| crystal | space group | theory | result |
|---|---|---|---|
| In2Ga2AlSb5 | Imm2 | r2SCAN meta-GGA | unit cell volume (20 atoms) 627.4 Å³ |
| K2H2Se | C2/c | HSE06 hybrid DFT | unit cell volume 464.4 Å³; number of formula units Z 4; volume per atom 23.22 Å³ |
| Nb2TiVO8 | Cm | SevenNet-l3i5 (machine-learned potential) | unit cell volume (24 atoms) 325.1 Å³ |
| Ca2MnO2Cl2 | I4/mmm | rVV10 | unit cell volume (14 atoms) 230.2 Å³; volume per atom 16.45 Å³ |
| ThTe2BrCl | P-1 | r²SCAN+D4 | unit cell volume (Z = 2) 348.0 Å³ |
| Cu3Au-type Pt3Mn | - | DFT-LDA | unit cell volume (Z = 1) 56.69 Å³ |
| Fe3NiAl4 | P4/mmm | r2SCAN meta-GGA | unit cell volume 100.6 Å³; number of atoms in the cell 8; volume per atom 12.57 Å³ |
| Ta4C5 | I4/m | PET-OMat-S (machine-learned potential) | unit cell volume (18 atoms) 218.2 Å³; volume per atom 12.12 Å³ |
| MnVCo4Sn6 | Immm | DFT (PBEsol) | unit cell volume 416.2 Å³; number of atoms in the cell 24 |
| Ni2CuAl | Pmm2 | PET-OMat-S (machine-learned potential) | unit cell volume 46.69 Å³; number of formula units Z 1; volume per atom 11.67 Å³ |
| InGaAsSb | R3m | DFT-LDA | unit cell volume (hexagonal axes) 333.9 Å³; number of formula units Z 3; volume per atom 27.82 Å³ |
| Li7Zr2O9 | Cm | r²SCAN+rVV10 | unit cell volume (72 atoms) 682.6 Å³ |
| La4Cr4O11 | P2/c | r²SCAN+U | unit cell volume (38 atoms) 468.2 Å³ |
| Cd3Mg2SSe4 | R3m | r2SCAN meta-GGA | unit cell volume (hexagonal axes) 813.2 Å³; number of atoms in the cell 30 |
| double perovskite Cs2AgAsCl6 | Fm-3m | r²SCAN+rVV10 | unit cell volume 1106 Å³; number of atoms in the cell 40; volume per atom 27.66 Å³ |
| MgYZn2Hg | I-4m2 | vdW-DF-C09 | unit cell volume 194.7 Å³; number of formula units Z 2 |
| InAlPAs | P3m1 | PBE+D3(BJ) | unit cell volume 96.17 Å³; number of atoms in the cell 4; volume per atom 24.04 Å³ |
| NbTe | P-6m2 | optB88-vdW | unit cell volume 44.95 Å³; number of atoms in the cell 2 |
| Mg2NbAs3 | Cmc21 | r2SCAN meta-GGA | unit cell volume (24 atoms) 569.4 Å³; volume per atom 23.72 Å³ |
| Cr2MoCo5 | Cmmm | r²SCAN+rVV10 | unit cell volume (16 atoms) 174.1 Å³ |
| Fr4MgP2 | R-3m | r2SCAN meta-GGA | unit cell volume (hexagonal axes) 1018 Å³; number of formula units Z 3; volume per atom 48.49 Å³ |
| Ga5P2As2Sb | Imm2 | r2SCAN meta-GGA | unit cell volume (20 atoms) 457.0 Å³; volume per atom 22.85 Å³ |
| GeO2 | P6422 | PBE+D3(BJ) | unit cell volume (9 atoms) 149.6 Å³ |
| In4PAs2Sb | R3m | GFN1-xTB (tight binding) | unit cell volume (hexagonal axes, 24 atoms) 698.8 Å³ |